Simulation summary

Q: What does r2SCAN give for the (20-21) surface of TiTc4OsN2 (space group P-6m2)?
A: The surface energy per unit area is 2.99 J/m².